Simulation summary

Task: estimate the DFT (r2SCAN) result for In₂HfO₅ [Pnma].
Answer: S_vib(50 K) 15.2 J/(mol K), S_vib(100 K) 51.2 J/(mol K), S_vib(200 K) 121.6 J/(mol K), S_vib(298 K) 180.0 J/(mol K), S_vib(600 K) 302.4 J/(mol K) and S_vib(1000 K) 400.0 J/(mol K)